At the rSCAN level, YScAlN<sub>3</sub> (Imm2) shows a hole mass (harmonic mean over directions) of 0.400 m_e.
At the LDA level, c-BN shows a hole mass (harmonic mean over directions) of 0.524 m_e.